Computed values

## PtYGe2 [Immm], electron carriers
HSE06 with spin–orbit coupling results
Seebeck coefficient at 900 K (doping 1e+18 per cm³): 12 μV/K
Seebeck coefficient at 900 K (doping 1e+19 per cm³): 12 μV/K
Seebeck coefficient at 900 K (doping 1e+20 per cm³): 12 μV/K
Seebeck coefficient at 900 K (doping 1e+21 per cm³): 10 μV/K

## LiNbO3-type zinc metastannate, positive charge carriers (holes)
r2SCAN with spin–orbit coupling results
Seebeck coefficient at 900 K (doping 1e+18 per cm³): 869 μV/K
Seebeck coefficient at 900 K (doping 1e+19 per cm³): 671 μV/K
Seebeck coefficient at 900 K (doping 1e+20 per cm³): 472 μV/K
Seebeck coefficient at 900 K (doping 1e+21 per cm³): 275 μV/K

## Sn2Cd2As3P [C2], electron carriers
r2SCAN with spin–orbit coupling results
remark: The undoped crystal's own electrons and holes change the coefficient by 10 μV/K or more up to 10¹⁸ per cm³ at 600 K and up to 10¹⁸ at 900 K, and the second set's often at heavier doping and lower temperature too. Those values hang on the gap, and on giving electrons and holes the same relaxation time. r2SCAN usually makes a gap too narrow. HSE06 gives these bands a gap of 0.50 eV
Seebeck coefficient at 900 K (doping 1e+18 per cm³): -104 μV/K
Seebeck coefficient at 900 K (doping 1e+19 per cm³): -102 μV/K

## SnSrS2 [Cm], electron carriers
HSE06 with spin–orbit coupling results
Seebeck coefficient at 900 K (doping 1e+18 per cm³): -489 μV/K
Seebeck coefficient at 900 K (doping 1e+19 per cm³): -335 μV/K
Seebeck coefficient at 900 K (doping 1e+20 per cm³): -157 μV/K

## Pt2Li5H9 [I4/mcm], electron carriers
HSE06 with spin–orbit coupling results
Seebeck coefficient at 900 K (doping 1e+18 per cm³): -408 μV/K
Seebeck coefficient at 900 K (doping 1e+19 per cm³): -329 μV/K
Seebeck coefficient at 900 K (doping 1e+20 per cm³): -150 μV/K

## LaYO3 (lanthanum yttrium oxide) [Ibca], positive charge carriers (holes)
r2SCAN with spin–orbit coupling results
remark: The holes are so heavy that they may hop rather than move in bands, which the calculation assumes
Seebeck coefficient at 900 K (doping 1e+18 per cm³): 847 μV/K
Seebeck coefficient at 900 K (doping 1e+19 per cm³): 648 μV/K
Seebeck coefficient at 900 K (doping 1e+20 per cm³): 450 μV/K
Seebeck coefficient at 900 K (doping 1e+21 per cm³): 254 μV/K

## KAlB4H16 [Fddd], electron carriers
HSE06 with spin–orbit coupling results
Seebeck coefficient at 900 K (doping 1e+18 per cm³): -756 μV/K
Seebeck coefficient at 900 K (doping 1e+19 per cm³): -557 μV/K
Seebeck coefficient at 900 K (doping 1e+20 per cm³): -360 μV/K
Seebeck coefficient at 900 K (doping 1e+21 per cm³): -167 μV/K

## K2Cd(N3)4 [C2/m], electrons
r2SCAN with spin–orbit coupling results
Seebeck coefficient at 900 K (doping 1e+18 per cm³): -764 μV/K
Seebeck coefficient at 900 K (doping 1e+19 per cm³): -565 μV/K
Seebeck coefficient at 900 K (doping 1e+20 per cm³): -366 μV/K
Seebeck coefficient at 900 K (doping 1e+21 per cm³): -160 μV/K

## Au2CaO4 [I41/a], electron carriers
HSE06 with spin–orbit coupling results
Seebeck coefficient at 900 K (doping 1e+18 per cm³): -738 μV/K
Seebeck coefficient at 900 K (doping 1e+19 per cm³): -539 μV/K
Seebeck coefficient at 900 K (doping 1e+20 per cm³): -342 μV/K
Seebeck coefficient at 900 K (doping 1e+21 per cm³): -150 μV/K

## 2H-molybdenum diselenide [P63/mmc], electron carriers
r2SCAN with spin–orbit coupling results
remark: The undoped crystal's own electrons and holes change the coefficient by 10 μV/K or more up to 10¹⁸ per cm³ at 900 K, and the second set's often at heavier doping and lower temperature too. Those values hang on the gap, and on giving electrons and holes the same relaxation time. r2SCAN usually makes a gap too narrow. HSE06 gives these bands a gap of 1.46 eV
Seebeck coefficient at 900 K (doping 1e+18 per cm³): -629 μV/K
Seebeck coefficient at 900 K (doping 1e+19 per cm³): -583 μV/K
Seebeck coefficient at 900 K (doping 1e+20 per cm³): -388 μV/K
Seebeck coefficient at 900 K (doping 1e+21 per cm³): -196 μV/K

## cubic rubidium hexaiodotellurate, electron carriers
r2SCAN with spin–orbit coupling results
Seebeck coefficient at 900 K (doping 1e+18 per cm³): -588 μV/K
Seebeck coefficient at 900 K (doping 1e+19 per cm³): -397 μV/K
Seebeck coefficient at 900 K (doping 1e+20 per cm³): -208 μV/K
Seebeck coefficient at 900 K (doping 1e+21 per cm³): -51 μV/K

## Si(CN2)2 (silicon dicarbodiimide) [Pn-3m], electron carriers
r2SCAN with spin–orbit coupling results
Seebeck coefficient at 900 K (doping 1e+18 per cm³): -808 μV/K
Seebeck coefficient at 900 K (doping 1e+19 per cm³): -609 μV/K
Seebeck coefficient at 900 K (doping 1e+20 per cm³): -411 μV/K
Seebeck coefficient at 900 K (doping 1e+21 per cm³): -213 μV/K

## AuBiOS [C2/m], electron carriers
HSE06 with spin–orbit coupling results
Seebeck coefficient at 900 K (doping 1e+18 per cm³): 41 μV/K
Seebeck coefficient at 900 K (doping 1e+19 per cm³): 6 μV/K
Seebeck coefficient at 900 K (doping 1e+20 per cm³): -87 μV/K

## AgIr(SO4)2 [C2/m], holes
HSE06 with spin–orbit coupling results
Seebeck coefficient at 900 K (doping 1e+18 per cm³): 792 μV/K
Seebeck coefficient at 900 K (doping 1e+19 per cm³): 594 μV/K
Seebeck coefficient at 900 K (doping 1e+20 per cm³): 395 μV/K
Seebeck coefficient at 900 K (doping 1e+21 per cm³): 192 μV/K

## In2Cu2SeS3 [C2], positive charge carriers (holes)
HSE06 with spin–orbit coupling results
Seebeck coefficient at 900 K (doping 1e+18 per cm³): 717 μV/K
Seebeck coefficient at 900 K (doping 1e+19 per cm³): 537 μV/K
Seebeck coefficient at 900 K (doping 1e+20 per cm³): 341 μV/K
Seebeck coefficient at 900 K (doping 1e+21 per cm³): 158 μV/K

## SnInAuS3 [Cmcm], electron carriers
r2SCAN with spin–orbit coupling results
remark: The undoped crystal's own electrons and holes change the coefficient by 10 μV/K or more up to 10¹⁸ per cm³ at 900 K, and the second set's often at heavier doping and lower temperature too. Those values hang on the gap, and on giving electrons and holes the same relaxation time. r2SCAN usually makes a gap too narrow. HSE06 gives these bands a gap of 1.26 eV
Seebeck coefficient at 900 K (doping 1e+18 per cm³): -444 μV/K
Seebeck coefficient at 900 K (doping 1e+19 per cm³): -479 μV/K
Seebeck coefficient at 900 K (doping 1e+20 per cm³): -288 μV/K
Seebeck coefficient at 900 K (doping 1e+21 per cm³): -119 μV/K

## Na2PdC2 [P-3m1], holes
r2SCAN with spin–orbit coupling results
remark: The undoped crystal's own electrons and holes change the coefficient by 10 μV/K or more up to 10¹⁹ per cm³ at 900 K, and the second set's often at heavier doping and lower temperature too. Those values hang on the gap, and on giving electrons and holes the same relaxation time. r2SCAN usually makes a gap too narrow. HSE06 gives these bands a gap of 1.49 eV
Seebeck coefficient at 900 K (doping 1e+18 per cm³): 135 μV/K
Seebeck coefficient at 900 K (doping 1e+19 per cm³): 605 μV/K
Seebeck coefficient at 900 K (doping 1e+20 per cm³): 428 μV/K
Seebeck coefficient at 900 K (doping 1e+21 per cm³): 236 μV/K

## AlGaMgS4 [I-4], electron carriers
HSE06 with spin–orbit coupling results
Seebeck coefficient at 900 K (doping 1e+18 per cm³): -531 μV/K
Seebeck coefficient at 900 K (doping 1e+19 per cm³): -338 μV/K
Seebeck coefficient at 900 K (doping 1e+20 per cm³): -189 μV/K
Seebeck coefficient at 900 K (doping 1e+21 per cm³): -124 μV/K

## SeS (selenium monosulfide) [C2], positive charge carriers (holes)
HSE06 with spin–orbit coupling results
Seebeck coefficient at 900 K (doping 1e+18 per cm³): 761 μV/K
Seebeck coefficient at 900 K (doping 1e+19 per cm³): 563 μV/K
Seebeck coefficient at 900 K (doping 1e+20 per cm³): 366 μV/K
Seebeck coefficient at 900 K (doping 1e+21 per cm³): 185 μV/K

## ilmenite sodium bismuthate [R-3], electron carriers
r2SCAN with spin–orbit coupling results
Seebeck coefficient at 900 K (doping 1e+18 per cm³): -524 μV/K
Seebeck coefficient at 900 K (doping 1e+19 per cm³): -328 μV/K
Seebeck coefficient at 900 K (doping 1e+20 per cm³): -150 μV/K

## SrBa2B2S6 [C2/m], positive charge carriers (holes)
HSE06 with spin–orbit coupling results
Seebeck coefficient at 900 K (doping 1e+18 per cm³): 703 μV/K
Seebeck coefficient at 900 K (doping 1e+19 per cm³): 505 μV/K
Seebeck coefficient at 900 K (doping 1e+20 per cm³): 308 μV/K
Seebeck coefficient at 900 K (doping 1e+21 per cm³): 125 μV/K

## Bi4Te5S [Cm], electrons
HSE06 with spin–orbit coupling results
Seebeck coefficient at 900 K (doping 1e+18 per cm³): -15 μV/K
Seebeck coefficient at 900 K (doping 1e+19 per cm³): -34 μV/K
Seebeck coefficient at 900 K (doping 1e+20 per cm³): -94 μV/K

## Au7Rb3 [Cmmm], electron carriers
r2SCAN with spin–orbit coupling results
remark: The undoped crystal's own electrons and holes change the coefficient by 10 μV/K or more up to 10²¹ per cm³ at 300 K, up to 10²¹ at 600 K and up to 10²¹ at 900 K, and the second set's often at heavier doping and lower temperature too. Those values hang on the overlap, and on giving electrons and holes the same relaxation time. r2SCAN can close a real gap. HSE06 gives these bands no gap
Seebeck coefficient at 900 K (doping 1e+18 per cm³): -2 μV/K
Seebeck coefficient at 900 K (doping 1e+19 per cm³): -2 μV/K
Seebeck coefficient at 900 K (doping 1e+20 per cm³): -2 μV/K
Seebeck coefficient at 900 K (doping 1e+21 per cm³): 0 μV/K

## La2SiO7C [P-1], positive charge carriers (holes)
HSE06 with spin–orbit coupling results
Seebeck coefficient at 900 K (doping 1e+18 per cm³): 758 μV/K
Seebeck coefficient at 900 K (doping 1e+19 per cm³): 560 μV/K
Seebeck coefficient at 900 K (doping 1e+20 per cm³): 362 μV/K
Seebeck coefficient at 900 K (doping 1e+21 per cm³): 169 μV/K

## NaCuSe [P4/nmm], holes
r2SCAN with spin–orbit coupling results
remark: The undoped crystal's own electrons and holes change the coefficient by 10 μV/K or more up to 10¹⁸ per cm³ at 600 K and up to 10¹⁹ at 900 K, and the second set's often at heavier doping and lower temperature too. Those values, of which some even have their sign reversed, hang on the gap, and on giving electrons and holes the same relaxation time. r2SCAN usually makes a gap too narrow. HSE06 gives these bands a gap of 1.16 eV
Seebeck coefficient at 900 K (doping 1e+18 per cm³): -158 μV/K
Seebeck coefficient at 900 K (doping 1e+19 per cm³): 370 μV/K
Seebeck coefficient at 900 K (doping 1e+20 per cm³): 351 μV/K
Seebeck coefficient at 900 K (doping 1e+21 per cm³): 171 μV/K

## AgAlSiS4 [I-4], holes
HSE06 with spin–orbit coupling results
Seebeck coefficient at 900 K (doping 1e+18 per cm³): 815 μV/K
Seebeck coefficient at 900 K (doping 1e+19 per cm³): 617 μV/K
Seebeck coefficient at 900 K (doping 1e+20 per cm³): 418 μV/K
Seebeck coefficient at 900 K (doping 1e+21 per cm³): 218 μV/K

## orthorhombic copper zinc silicon selenide, electron carriers
r2SCAN with spin–orbit coupling results
Seebeck coefficient at 900 K (doping 1e+18 per cm³): -408 μV/K
Seebeck coefficient at 900 K (doping 1e+19 per cm³): -228 μV/K
Seebeck coefficient at 900 K (doping 1e+20 per cm³): -125 μV/K

## Al2BaTe4 [P4/nbm], electron carriers
HSE06 with spin–orbit coupling results
Seebeck coefficient at 900 K (doping 1e+18 per cm³): -509 μV/K
Seebeck coefficient at 900 K (doping 1e+19 per cm³): -315 μV/K
Seebeck coefficient at 900 K (doping 1e+20 per cm³): -151 μV/K

## In2Ag2TeSe3 [C2], electron carriers
r2SCAN with spin–orbit coupling results
remark: The undoped crystal's own electrons and holes change the coefficient by 10 μV/K or more up to 10¹⁸ per cm³ at 900 K, and the second set's often at heavier doping and lower temperature too. Those values hang on the gap, and on giving electrons and holes the same relaxation time. r2SCAN usually makes a gap too narrow. HSE06 gives these bands a gap of 0.85 eV
Seebeck coefficient at 900 K (doping 1e+18 per cm³): -198 μV/K
Seebeck coefficient at 900 K (doping 1e+19 per cm³): -148 μV/K

## AlScCaSiO6 [C2], positive charge carriers (holes)
HSE06 with spin–orbit coupling results
remark: The holes are so heavy that they may hop rather than move in bands, which the calculation assumes
Seebeck coefficient at 900 K (doping 1e+18 per cm³): 812 μV/K
Seebeck coefficient at 900 K (doping 1e+19 per cm³): 614 μV/K
Seebeck coefficient at 900 K (doping 1e+20 per cm³): 415 μV/K
Seebeck coefficient at 900 K (doping 1e+21 per cm³): 214 μV/K

## GeO (germanium monoxide) [Pmn21], positive charge carriers (holes)
HSE06 with spin–orbit coupling results
Seebeck coefficient at 900 K (doping 1e+18 per cm³): 614 μV/K
Seebeck coefficient at 900 K (doping 1e+19 per cm³): 416 μV/K
Seebeck coefficient at 900 K (doping 1e+20 per cm³): 226 μV/K
Seebeck coefficient at 900 K (doping 1e+21 per cm³): 79 μV/K

## In4Te3 (tetraindium tritelluride) [Pnnm], electron carriers
r2SCAN with spin–orbit coupling results
remark: The undoped crystal's own electrons and holes change the coefficient by 10 μV/K or more up to 10¹⁸ per cm³ at 600 K and up to 10¹⁹ at 900 K, and the second set's often at heavier doping and lower temperature too. Those values hang on the gap, and on giving electrons and holes the same relaxation time. r2SCAN usually makes a gap too narrow. HSE06 gives these bands a gap of 0.44 eV
Seebeck coefficient at 900 K (doping 1e+18 per cm³): -130 μV/K
Seebeck coefficient at 900 K (doping 1e+19 per cm³): -282 μV/K
Seebeck coefficient at 900 K (doping 1e+20 per cm³): -223 μV/K
Seebeck coefficient at 900 K (doping 1e+21 per cm³): -83 μV/K